DFT results

We ran r2SCAN with HSE06 band edges on BAs(110) with an Au overlayer (remark: this method failed a lab check: a barrier's change between two contacts on one III–V crystal; this method failed a lab check: a barrier's change between two nitrides or other such compounds on Si or Ge) and found that its Schottky barrier to the conduction band is 1.30 eV and its Schottky barrier to the valence band is 0.46 eV. We ran r2SCAN+rVV10 with HSE06 band edges on a NaCl-type ThSe(100)/monoclinic As2Te3(100) stack (remark: this method failed a lab check: a barrier's change between two metals on one substrate) and found that its Schottky barrier to the conduction band is -0.11 eV and its Schottky barrier to the valence band is 0.77 eV. We ran r2SCAN+rVV10 with HSE06 band edges on P63/mmc Ti2AlN(0001) on P63/mmc SrAgP(0001) (remark: this method failed a lab check: a barrier's change between two metals on one substrate) and found that its Schottky barrier to the conduction band is 0.63 eV and its Schottky barrier to the valence band is 0.31 eV. We ran r2SCAN+rVV10 with HSE06 band edges on TaC(100)/1L-InSe (remark: this method failed a lab check: a barrier's change between two contacts, against spectra) and found that its Schottky barrier to the conduction band is 0.00359 eV and its Schottky barrier to the valence band is 2.41 eV. When WSi2 on Si(110), with segregated C is calculated with r2SCAN with HSE06 band edges (remark: this method failed its lab check), the Schottky barrier to the conduction band is 0.58 eV and the Schottky barrier to the valence band is 0.54 eV. When VSe2/1L-HfS2 is calculated with r2SCAN+rVV10 with HSE06 band edges (remark: this method failed a lab check: a barrier's change between two contacts, against spectra), the Schottky barrier to the conduction band is 0.392 eV and the Schottky barrier to the valence band is 1.66 eV. When a CsCl-type TmTl(100)/orthorhombic In4Se3(100) stack is calculated with r2SCAN+rVV10 with HSE06 band edges (remark: this method failed a lab check: a barrier's change between two metals on one substrate; 4f levels left out), the Schottky barrier to the conduction band is 0.03 eV and the Schottky barrier to the valence band is 0.60 eV. When Zn(0001)/Hf-terminated orthorhombic perovskite-type SrHfO3(010) is calculated with r2SCAN+rVV10 with HSE06 band edges, the Schottky barrier to the conduction band is 2.28 eV. We ran r2SCAN+rVV10 with HSE06 band edges on Pm-3m YZn(110) on F-43m AlAs(110) (remark: this method failed a lab check: a barrier's change between two metals on one substrate) and found that its Schottky barrier to the conduction band is 0.542 eV and its Schottky barrier to the valence band is 1.44 eV. We ran r2SCAN+rVV10 with HSE06 band edges on monolayer GaS on TaN(110) (remark: the sheet didn't stay whole; this method failed a lab check: a barrier's change between two contacts, against spectra) and found that its Schottky barrier to the conduction band is 1.07 eV and its Schottky barrier to the valence band is 2.20 eV. We ran r2SCAN+rVV10 with HSE06 band edges on a cubic LaSb(100)/rhombohedral BaSnF6(10-10) stack (remark: this method failed a lab check: a barrier's change between two metals on one substrate) and found that its Schottky barrier to the conduction band is 1.71 eV and its Schottky barrier to the valence band is 6.04 eV. When AlGaSb2(110) with a Pt2Ga3 overlayer is calculated with r2SCAN with HSE06 band edges (remark: this method failed its lab check), the Schottky barrier to the conduction band is 0.51 eV and the Schottky barrier to the valence band is 0.34 eV. We ran r2SCAN+rVV10 with HSE06 band edges on Y(0001)/1L-SnSe (remark: the sheet didn't stay whole; this method failed a lab check: a barrier's change between two contacts, against spectra) and found that its Schottky barrier to the conduction band is 0.744 eV and its Schottky barrier to the valence band is 0.802 eV. We ran r2SCAN+rVV10 with HSE06 band edges on Fm-3m Al(100) on I-43d Bi4Si3O12(110), fit 2 (remark: this method failed a lab check: a barrier's change between two metals on one substrate) and found that its Schottky barrier to the conduction band is 2.23 eV and its Schottky barrier to the valence band is 2.61 eV. When a tetragonal TiAl(001)/orthorhombic LaInO3(100) stack is calculated with r2SCAN+rVV10 with HSE06 band edges (remark: this method failed a lab check: a barrier's change between two metals on one substrate), the Schottky barrier to the conduction band is 0.206 eV and the Schottky barrier to the valence band is 4.14 eV. We ran r2SCAN+rVV10 with HSE06 band edges on a cubic YPt3(110)/orthorhombic Bi2S3(100) stack (remark: this method failed a lab check: a barrier's change between two metals on one substrate) and found that its Schottky barrier to the conduction band is 0.150 eV and its Schottky barrier to the valence band is 1.48 eV. We ran r2SCAN+rVV10 with HSE06 band edges on In(101)/HfO2(101) (tetragonal zirconia type) and found that its Schottky barrier to the conduction band is 1.81 eV. When CuPd(110)/TiO2(101) (rutile type) is calculated with r2SCAN+rVV10 with HSE06 band edges, the Schottky barrier to the conduction band is 0.686 eV. When Si(100) with a Ta5Si3 overlayer, with Sc segregation is calculated with r2SCAN with HSE06 band edges (remark: this method failed its lab check), the Schottky barrier to the conduction band is 0.36 eV and the Schottky barrier to the valence band is 0.76 eV. When monolayer WS2 on NbSe2 is calculated with r2SCAN+rVV10 with HSE06 band edges (remark: this method failed a lab check: a barrier's change between two contacts, against spectra), the Schottky barrier to the conduction band is 1.73 eV and the Schottky barrier to the valence band is 0.336 eV. When Pbcn FeAl3Si2(001) on Imma Zn2SnO4(001) [spinel (100)] is calculated with r2SCAN+rVV10 with HSE06 band edges (remark: this method failed a lab check: a barrier's change between two metals on one substrate), the Schottky barrier to the conduction band is -0.111 eV and the Schottky barrier to the valence band is 2.93 eV. When Sc(0001)/1L-GaSe is calculated with r2SCAN+rVV10 with HSE06 band edges (remark: the sheet didn't stay whole; this method failed a lab check: a barrier's change between two contacts, against spectra), the Schottky barrier to the conduction band is 1.55 eV and the Schottky barrier to the valence band is 1.44 eV. When Si(110) with a Ru2Si overlayer, with In segregation is calculated with r2SCAN with HSE06 band edges (remark: this method failed its lab check), the Schottky barrier to the conduction band is 0.55 eV and the Schottky barrier to the valence band is 0.57 eV. When a cubic LaCd(111)/hexagonal AlN(11-20) stack is calculated with r2SCAN+rVV10 with HSE06 band edges (remark: this method failed a lab check: a barrier's change between two metals on one substrate), the Schottky barrier to the conduction band is 2.78 eV and the Schottky barrier to the valence band is 2.86 eV. We ran r2SCAN with hybrid band edges on the interface between a-Nb0.7Si0.3O2.35 and 4H-SiC (remark: a learned potential made the glass; this method failed a lab check: barrier for electrons) and found that its conduction-edge offset (Nb0.7Si0.3O2.35 minus 4H-SiC) is -0.00800 eV. We ran r2SCAN with HSE06 band edges on ZnO(10-10) with a TiGe2 overlayer (remark: this method failed its lab check) and found that its Schottky barrier to the conduction band is -0.16 eV and its Schottky barrier to the valence band is 2.66 eV. When monolayer GaTe on AuIn2(111) is calculated with r2SCAN+rVV10 with HSE06 band edges (remark: this method failed a lab check: a barrier's change between two contacts, against spectra), the Schottky barrier to the conduction band is 0.567 eV and the Schottky barrier to the valence band is 1.556 eV. When a η′-Cu6Sn5(001)/monoclinic SrSiO3(11-1) stack is calculated with r2SCAN+rVV10 with HSE06 band edges (remark: this method failed a lab check: a barrier's change between two metals on one substrate), the Schottky barrier to the conduction band is 2.15 eV and the Schottky barrier to the valence band is 4.31 eV. We ran r2SCAN with hybrid band edges on amorphous Si0.5Y0.5O1.07N0.46 on 4H-SiC (remark: a learned potential made the glass; this method failed a lab check: barrier for electrons) and found that its conduction-edge offset (Si0.5Y0.5O1.07N0.46 minus 4H-SiC) is 1.51 eV. When a δ-Ni2Si(001)/rhombohedral GeTe(11-20) stack is calculated with r2SCAN+rVV10 with HSE06 band edges (remark: this method failed a lab check: a barrier's change between two metals on one substrate), the Schottky barrier to the conduction band is 0.75 eV. When GaP(110) with a HfSi2 overlayer is calculated with r2SCAN with HSE06 band edges (remark: this method failed a lab check: a barrier's change between two contacts on one III–V crystal; this method failed a lab check: a barrier's change between two nitrides or other such compounds on Si or Ge), the Schottky barrier to the conduction band is 1.06 eV and the Schottky barrier to the valence band is 1.18 eV. We ran r2SCAN with HSE06 band edges on Cd on GaSb(001) (remark: this method failed a lab check: a barrier's change between two contacts on one III–V crystal; this method failed a lab check: a barrier's change between two nitrides or other such compounds on Si or Ge) and found that its Schottky barrier to the conduction band is 0.54 eV and its Schottky barrier to the valence band is 0.00 eV.